First-principles data

Crystal & Space group & System & Theory & Remark & Result \\
\hline
Dy$_3$NiGaSe$_7$ & P6$_3$ & at 300 K & r2SCAN meta-GGA & - & phonon thermal conductivity (κ$_{ph}$) 1.0 W m⁻¹ K⁻¹; isotopically pure lattice thermal conductivity 1.0 W m⁻¹ K⁻¹; κ$_{lat}$ (grain size 100 nm) 0.77 W m⁻¹ K⁻¹; thermal diffusivity α (lattice only) 0.58 mm²/s; C$_V$/V 1.72 MJ/(m³ K); heat-capacity-weighted mean anharmonic linewidth relative to frequency (%) 2.2 \\
Hf$_2$TiNi$_2$Rh$_2$As$_4$ & Pm & - & r2SCAN meta-GGA & - & root-mean-square displacement of Hf along one axis at 0 K 0.031 angstrom; root-mean-square displacement of Ti along one axis at 0 K 0.043 angstrom; root-mean-square displacement of Ni along one axis at 0 K 0.042 angstrom; root-mean-square displacement of Rh along one axis at 0 K 0.037 angstrom; root-mean-square displacement of As along one axis at 0 K 0.038 angstrom \\
In$_4$GaP$_3$Bi$_2$ & Imm2 & - & PET-OMat-S (machine-learned potential) & - & E$_{form}$ -0.07 eV atom⁻¹ \\
MgNi$_4$O$_8$ & R$\bar{3}$m & at 300 K & r2SCAN+U & - & median velocity of phonons carrying heat along the worst-conducting direction 2.6 km/s; median phonon scattering time for heat-carrying modes in the direction of poorest heat conduction 32 ps \\
Zr$_2$Pt$_3$Zn & P4mm & - & r2SCAN meta-GGA & - & mean atomic volume 17.4 Å³/atom \\
RbLaSi(CN$_2$)$_4$ & I$\bar{4}$ & - & r2SCAN meta-GGA & - & occupation n_3p per Si atom 1.2; occupied Si 3p band center relative to the valence band maximum -6.22 eV; occupation n_2p per C atom 2.0; occupied C 2p band center relative to the valence band maximum -4.31 eV; occupation n_2p per N atom 3.9; occupied N 2p band center relative to the valence band maximum -2.99 eV \\
Ca4CdCuO6 & C2/m & - & DFT (PBEsol) & doubtful: the cell and its end members may not have kept one structure & ΔE$_{mix}$ vs. Immm Ca$_2$CuO$_3$ and Immm Ca$_2$CdO$_3$ 11.79 meV/atom \\
BiGa$_2$Al$_3$As$_6$ & P3m1 & - & r2SCAN meta-GGA & - & calculated E$_g$ 0.25 eV \\
Sr$_2$HoReO$_6$ & Fm$\bar{3}$m & - & r2SCAN meta-GGA & - & mass density 7.37 g/cc \\
Ta3NbC4 & Cmmm & - & Eliashberg theory (on r2SCAN's linear response, with PBEsol's spin-orbit correction) & - & r2SCAN superconducting coherence length in the clean limit, including any spin-orbit correction 49 nm; λ⟨ω²⟩ (r2SCAN, with any SOC correction) 1246 meV²; ω$_{ln}$ 21.5 meV \\
Zr2TiIr2In3 & Amm2 & - & BLYP & doubtful & mean density of states in a window of roughly ±0.2 eV centred on E$_F$ 0.384 states/eV per atom \\
sodium metaniobate & Pnma & - & r2SCAN meta-GGA & - & m$_e$*[010] 0.42 m_0; conduction-band effective mass along a 0.63 m_0; electron effective mass along c 0.65 m_0 \\
Ca$_2$NiPdZn & Imm2 & - & r2SCAN meta-GGA & - & calcium electric field gradient (V$_{zz}$) -2.24 ×10²¹ V/m²; asymmetry parameter η of the Ca EFG tensor 0.94; Ca quadrupolar coupling constant C$_Q$ (absolute value) 2.21 MHz; highest zero-field quadrupole resonance frequency of the Ca nuclei 0.428 MHz; nickel electric field gradient (V$_{zz}$) -4.49 ×10²¹ V/m²; asymmetry parameter η of the Ni EFG tensor 0.61 \\
Ta5Nb2Co6 & R-3m & - & DFT (PBEsol) & - & E$_{form}$ -0.28 eV atom⁻¹ \\
Mn$_2$CrO$_6$ & P$\bar{3}$1m & - & r2SCAN+U & - & reflectivity (450 nm) 28 %; reflectivity (550 nm) 24 %; reflectivity (633 nm) 23 %; reflectivity (650 nm) 23 % \\
Cu2AuBr8 & C2/m & - & r2SCAN+U+rVV10 & - & mean atomic volume 30.0 Å³/atom \\
Rh$_5$Ir$_4$Zn & P4/mmm & - & r2SCAN meta-GGA & - & mean atomic volume 13.9 Å³/atom \\
Mg$_6$Rh$_2$Pt & P$\bar{3}$m1 & - & r2SCAN meta-GGA & - & electronic density of states N(E$_F$) with SO coupling 0.23 per eV per atom; E$_{coh}$ with spin-orbit coupling 3.35 eV atom⁻¹ \\
Cd$_2$SnSiAs$_4$ & I$\bar{4}$ & hole-type charge carriers & HSE06 with spin–orbit coupling & - & maximum S²σ/τ at 300 K 8.8 ×10¹⁰ W/(m K² s); maximum S²σ/τ at 600 K 30 ×10¹⁰ W/(m K² s); maximum S²σ/τ at 900 K 53 ×10¹⁰ W/(m K² s) \\
YCd$_3$ & Fm$\bar{3}$m & - & r2SCAN meta-GGA & - & Y 4d PDOS at E$_F$ (states/eV/Y atom) 0.66; Cd 4d PDOS at E$_F$ (states/eV/Cd atom) 0.008 \\
ZnSnSbP & Cc & - & r2SCAN with spin–orbit coupling & The undoped crystal's own electrons and holes change the coefficient by 10 μV/K or more up to 10¹⁸ per cm³ at 600 K and up to 10¹⁹ at 900 K, and the second set's often at heavier doping and lower temperature too. Those values hang on the gap, and on giving electrons and holes the same relaxation time. r2SCAN usually makes a gap too narrow. HSE06 gives these bands a gap of 0.91 eV & undoped Seebeck coefficient along the third-best conducting direction at 300 K -735 μV/K; undoped Seebeck coefficient along the third-best conducting direction at 600 K -395 μV/K; undoped Seebeck coefficient along the third-best conducting direction at 900 K -285 μV/K \\
Zn$_2$Mg$_2$SeTe$_3$ & R3m & +2% uniaxial strain along [11-20] & HSE06 hybrid DFT & without LO-TO splitting & maximum zone-center phonon frequency (no LO-TO splitting) 288 cm-1 \\
CePt & Cmcm & - & r2SCAN meta-GGA & - & unscreened intraband plasma energy 4.59 eV; unscreened plasma energy (minimum over polarisation directions) 4.09 eV; solar absorptance of an opaque sample 47 %; daylight transmission at 10 nm thickness 29 %; average imaginary part of the interband relative permittivity (800–2500 nm) 17 \\
Co$_7$P$_{25}$ & R$\bar{3}$ & - & r2SCAN meta-GGA & - & mean atomic volume 14.5 Å³/atom \\